Simulation summary

At the r2SCAN level, Na$_2$BaMg(PO$_4$)$_2$ (P$\bar{3}$) shows a phonon contribution to the entropy (T = 50 K) of 20 J/(mol K), a phonon contribution to the entropy (T = 100 K) of 76 J/(mol K), a phonon contribution to the entropy (T = 200 K) of 186 J/(mol K), a phonon contribution to the entropy (T = 298 K) of 276 J/(mol K), a phonon contribution to the entropy (T = 600 K) of 472 J/(mol K) and a phonon contribution to the entropy (T = 1000 K) of 637 J/(mol K).

At the r2SCAN level, ScPt$_6$Sn (P4/mmm) shows an energy above the hull (EAH) of 0.0 meV atom⁻¹, a cohesive energy per atom of 5.94 eV atom⁻¹, a total DOS at the Fermi energy of 0.52 per eV per atom, an unenhanced Sommerfeld coefficient γ of 9.76 mJ/(mol K²), a theoretical density of 17.28 g/cm^3 and a ΔE$_f$ with SOC of -0.729 eV atom⁻¹.

According to r2SCAN+rVV10, a-Ge$_{26}$As$_{17}$Sb$_{13}$Se$_{44}$ (remark: a learned potential made the glass) has a lattice vibrational entropy at 300 K of 4.88 k_B per atom and a phonon zero-point energy of 26.4 meV atom⁻¹.

Experimentally, MoN (hexagonal) has a density of 9.18 g/cm³ (theoretical (full) density). According to r2SCAN, WC-type MoN (P-6m2) has an energy above the hull (EAH) of 140 meV atom⁻¹, a cohesive energy per atom of 5.62 eV atom⁻¹, a total DOS at the Fermi energy of 0.53 per eV per atom, an unenhanced Sommerfeld coefficient γ of 2.48 mJ/(mol K²) and a theoretical density of 9.06 g/cm^3.

At the r2SCAN level, Cu$_3$PS$_4$ (copper thiophosphate) (I$\bar{4}$2m) shows a heat capacity C$_v$ at 50 K of 48.0 J/(mol K), a heat capacity C$_v$ at 100 K of 99.2 J/(mol K), a heat capacity C$_v$ at 200 K of 155.2 J/(mol K), a heat capacity C$_v$ at 298 K of 176.8 J/(mol K), a heat capacity C$_v$ at 600 K of 192.8 J/(mol K) and a heat capacity C$_v$ at 1000 K of 197.6 J/(mol K).

At the a learned potential, harmonic, at constant volume, without any electrons' part, on a structure that the potential relaxed and DFT didn't level, Ba$_3$SiO (P6$_3$/m) shows a constant-volume heat capacity C$_V$ at 298 K (MLIP, harmonic approximation) of 119.0 J/(mol K).

At the r2SCAN level, PrPdIn2 (I4mm) shows an energy above the hull (EAH) of 7 meV atom⁻¹, a total DOS at the Fermi energy of 0.44 per eV per atom, an unenhanced Sommerfeld coefficient γ of 4.16 mJ/(mol K²) and a theoretical density of 8.54 g/cm^3.

According to r2SCAN, Au3Cd5 (I4/mcm) has an energy above the hull (EAH) of 0.0 meV atom⁻¹, a cohesive energy per atom of 2.16 eV atom⁻¹, a total DOS at the Fermi energy of 0.15 per eV per atom, an unenhanced Sommerfeld coefficient γ of 2.88 mJ/(mol K²), a theoretical density of 12.1 g/cm^3 and a ΔE$_f$ with SOC of -0.211 eV atom⁻¹.

According to PBEsol+DMFT, MgCoNi$_2$N (P4/mmm) has an electronic heat capacity coefficient of 38.580 mJ/(mol K²).

At the r2SCAN level, Sr$_2$Zn$_3$Sn$_5$ (Ibam) shows an energy above the hull (EAH) of 57 meV atom⁻¹, a cohesive energy per atom of 2.76 eV atom⁻¹, a total DOS at the Fermi energy of 0.27 per eV per atom, an unenhanced Sommerfeld coefficient γ of 6.3 mJ/(mol K²), a theoretical density of 6.13 g/cm^3 and a ΔE$_f$ with SOC of -0.334 eV atom⁻¹.

At the PBEsol+DMFT level, LaTiC (Pmmn) (on the lattice of LaScC) shows an electronic heat capacity coefficient of 10.227 mJ/(mol K²).

At the r2SCAN level, CaPt$_2$Ge (Cmcm) shows an energy above the hull (EAH) of 90 meV atom⁻¹, a cohesive energy per atom of 5.15 eV atom⁻¹, a total DOS at the Fermi energy of 0.40 per eV per atom, an unenhanced Sommerfeld coefficient γ of 3.80 mJ/(mol K²), a theoretical density of 11.49 g/cm^3 and a ΔE$_f$ with SOC of -0.790 eV atom⁻¹.

According to r2SCAN, La2NiZnC (P4/mmm) has an energy above the hull (EAH) of 54 meV atom⁻¹, a cohesive energy per atom of 4.60 eV atom⁻¹, a total DOS at the Fermi energy of 0.75 per eV per atom, an unenhanced Sommerfeld coefficient γ of 8.90 mJ/(mol K²) and a theoretical density of 6.50 g/cm^3.

According to r2SCAN+rVV10, amorphous Ge26Se56Te18 (remark: a learned potential made the glass) has a lattice vibrational entropy at 300 K of 5.06 k_B per atom and a phonon zero-point energy of 26.3 meV atom⁻¹.

According to r2SCAN, Cu2ZnGeTeS3 (Cm) has a phonon contribution to the entropy (T = 50 K) of 32.8 J/(mol K), a phonon contribution to the entropy (T = 100 K) of 92.8 J/(mol K), a phonon contribution to the entropy (T = 200 K) of 192.8 J/(mol K), a phonon contribution to the entropy (T = 298 K) of 263.2 J/(mol K), a phonon contribution to the entropy (T = 600 K) of 396.8 J/(mol K) and a phonon contribution to the entropy (T = 1000 K) of 497.6 J/(mol K).

According to r2SCAN+U+rVV10, CsMn4Cl9 (I41/a) has a phonon contribution to the entropy (T = 50 K) of 71 J/(mol K), a phonon contribution to the entropy (T = 100 K) of 195 J/(mol K), a phonon contribution to the entropy (T = 200 K) of 388 J/(mol K), a phonon contribution to the entropy (T = 298 K) of 515 J/(mol K), a phonon contribution to the entropy (T = 600 K) of 753 J/(mol K) and a phonon contribution to the entropy (T = 1000 K) of 930 J/(mol K).